{"formula": "SrCaZnN2", "sg": "I4mm", "case": "holes", "xc": "HSE06 with spin–orbit coupling", "highest power factor over relaxation time (300 K) [×10¹⁰ W/(m K² s)]": 15, "highest power factor over relaxation time (600 K) [×10¹⁰ W/(m K² s)]": 33, "highest power factor over relaxation time (900 K) [×10¹⁰ W/(m K² s)]": 49}
{"formula": "Ca2MgBiN", "sg": "P4/mmm", "case": "electrons", "xc": "HSE06 with spin–orbit coupling", "highest power factor over relaxation time (300 K) [×10¹⁰ W/(m K² s)]": 2.2, "highest power factor over relaxation time (600 K) [×10¹⁰ W/(m K² s)]": 8.2, "highest power factor over relaxation time (900 K) [×10¹⁰ W/(m K² s)]": 17}
{"formula": "Ge₃SeS₂", "sg": "#11", "case": "negative charge carriers (e⁻)", "xc": "HSE06 with spin–orbit coupling", "highest power factor over relaxation time (300 K) [×10¹⁰ W/(m K² s)]": 19, "highest power factor over relaxation time (600 K) [×10¹⁰ W/(m K² s)]": 52}
{"formula": "diindium pentatelluride (In₂Te₅)", "sg": "#87", "case": "negative charge carriers (e⁻)", "xc": "r²SCAN with spin–orbit coupling", "remark": "The undoped crystal's own electrons and holes change the coefficient by 10 μV/K or more up to 10¹⁸ per cm³ at 900 K, and the second set's often at heavier doping and lower temperature too. Those values hang on the gap, and on giving electrons and holes the same relaxation time. r2SCAN usually makes a gap too narrow. HSE06 gives these bands a gap of 1.45 eV", "highest power factor over relaxation time (300 K) [×10¹⁰ W/(m K² s)]": 19, "highest power factor over relaxation time (600 K) [×10¹⁰ W/(m K² s)]": 56, "highest power factor over relaxation time (900 K) [×10¹⁰ W/(m K² s)]": 81}
{"formula": "gamma-Ge3N4", "sg": "Fd-3m", "case": "electrons", "xc": "r²SCAN with spin–orbit coupling", "highest power factor over relaxation time (300 K) [×10¹⁰ W/(m K² s)]": 8.9, "highest power factor over relaxation time (600 K) [×10¹⁰ W/(m K² s)]": 27, "highest power factor over relaxation time (900 K) [×10¹⁰ W/(m K² s)]": 51}
{"formula": "hexagonal antiperovskite Ba3SbN", "sg": "P63/mmc", "case": "holes", "xc": "r²SCAN with spin–orbit coupling", "remark": "The undoped crystal's own electrons and holes change the coefficient by 10 μV/K or more up to 10¹⁸ per cm³ at 900 K, and the second set's often at heavier doping and lower temperature too. Those values hang on the gap, and on giving electrons and holes the same relaxation time. r2SCAN usually makes a gap too narrow. HSE06 gives these bands a gap of 1.30 eV", "highest power factor over relaxation time (with a coefficient of at least 100 microvolt per K, 300 K) [×10¹⁰ W/(m K² s)]": 2.3, "highest power factor over relaxation time (with a coefficient of at least 100 microvolt per K, 600 K) [×10¹⁰ W/(m K² s)]": 9.4}
{"formula": "ordered Sn₀.₅Si₀.₅Se₂", "sg": "#112", "case": "negative charge carriers (e⁻)", "xc": "r²SCAN with spin–orbit coupling", "remark": "The undoped crystal's own electrons and holes change the coefficient by 10 μV/K or more up to 10¹⁸ per cm³ at 900 K, and the second set's often at heavier doping and lower temperature too. Those values hang on the gap, and on giving electrons and holes the same relaxation time. r2SCAN usually makes a gap too narrow. HSE06 gives these bands a gap of 1.22 eV", "highest power factor over relaxation time (300 K) [×10¹⁰ W/(m K² s)]": 2.6, "highest power factor over relaxation time (600 K) [×10¹⁰ W/(m K² s)]": 8.8, "highest power factor over relaxation time (900 K) [×10¹⁰ W/(m K² s)]": 17}
{"formula": "CoAsO4", "sg": "I41md", "case": "holes", "xc": "r²SCAN+U with spin–orbit coupling", "highest power factor over relaxation time (300 K) [×10¹⁰ W/(m K² s)]": 15, "highest power factor over relaxation time (600 K) [×10¹⁰ W/(m K² s)]": 29, "highest power factor over relaxation time (900 K) [×10¹⁰ W/(m K² s)]": 32}
{"formula": "RbZn4P3", "sg": "P4/mmm", "case": "electrons", "xc": "r²SCAN with spin–orbit coupling", "remark": "The undoped crystal's own electrons and holes change the coefficient by 10 μV/K or more up to 10¹⁸ per cm³ at 600 K and up to 10¹⁹ at 900 K, and the second set's often at heavier doping and lower temperature too. Those values hang on the gap, and on giving electrons and holes the same relaxation time. r2SCAN usually makes a gap too narrow. HSE06 gives these bands a gap of 0.96 eV", "highest power factor over relaxation time (300 K) [×10¹⁰ W/(m K² s)]": 5.6, "highest power factor over relaxation time (600 K) [×10¹⁰ W/(m K² s)]": 11, "highest power factor over relaxation time (900 K) [×10¹⁰ W/(m K² s)]": 15}
{"formula": "Hf₂RuPdSb₂", "sg": "#122", "case": "hole-type charge carriers", "xc": "HSE06 with spin–orbit coupling", "highest power factor over relaxation time (300 K) [×10¹⁰ W/(m K² s)]": 14, "highest power factor over relaxation time (600 K) [×10¹⁰ W/(m K² s)]": 41, "highest power factor over relaxation time (900 K) [×10¹⁰ W/(m K² s)]": 75}
{"formula": "Ag(XeF₂)₂(PF₆)", "sg": "#140", "case": "negative charge carriers (e⁻)", "xc": "HSE06 with spin–orbit coupling", "highest power factor over relaxation time (with a coefficient of at least 100 microvolt per K, 300 K) [×10¹⁰ W/(m K² s)]": 7.7}
{"formula": "LiTbO₂", "sg": "#62", "case": "hole-type charge carriers", "xc": "r²SCAN with spin–orbit coupling", "remark": "The holes are so heavy that they may hop rather than move in bands, which the calculation assumes", "highest power factor over relaxation time (300 K) [×10¹⁰ W/(m K² s)]": 24, "highest power factor over relaxation time (600 K) [×10¹⁰ W/(m K² s)]": 30, "highest power factor over relaxation time (900 K) [×10¹⁰ W/(m K² s)]": 31}
{"formula": "MgCd₂S₃", "sg": "#36", "case": "hole-type charge carriers", "xc": "r²SCAN with spin–orbit coupling", "highest power factor over relaxation time (300 K) [×10¹⁰ W/(m K² s)]": 13, "highest power factor over relaxation time (600 K) [×10¹⁰ W/(m K² s)]": 34, "highest power factor over relaxation time (900 K) [×10¹⁰ W/(m K² s)]": 50}
{"formula": "Ca₂Sb", "sg": "#139", "case": "hole-type charge carriers", "xc": "r²SCAN with spin–orbit coupling", "remark": "The undoped crystal's own electrons and holes change the coefficient by 10 μV/K or more up to 10²⁰ per cm³ at 300 K, up to 10²¹ at 600 K and up to 10²¹ at 900 K, and the second set's often at heavier doping and lower temperature too. Those values, of which some even have their sign reversed, hang on the gap, and on giving electrons and holes the same relaxation time. r2SCAN usually makes a gap too narrow. HSE06 gives these bands a gap of 0.43 eV", "highest power factor over relaxation time (300 K) [×10¹⁰ W/(m K² s)]": 12, "highest power factor over relaxation time (600 K) [×10¹⁰ W/(m K² s)]": 12, "highest power factor over relaxation time (900 K) [×10¹⁰ W/(m K² s)]": 6.4}
{"formula": "ordered Hg₀.₅Cd₀.₅S", "sg": "#115", "case": "negative charge carriers (e⁻)", "xc": "HSE06 with spin–orbit coupling", "highest power factor over relaxation time (300 K) [×10¹⁰ W/(m K² s)]": 1.3, "highest power factor over relaxation time (600 K) [×10¹⁰ W/(m K² s)]": 3.7, "highest power factor over relaxation time (900 K) [×10¹⁰ W/(m K² s)]": 6.7}
{"formula": "ordered GeTe₀.₅Se₀.₅", "sg": "#160", "case": "hole-type charge carriers", "xc": "HSE06 with spin–orbit coupling", "highest power factor over relaxation time (with a coefficient of at least 100 microvolt per K, 600 K) [×10¹⁰ W/(m K² s)]": 12, "highest power factor over relaxation time (with a coefficient of at least 100 microvolt per K, 900 K) [×10¹⁰ W/(m K² s)]": 24}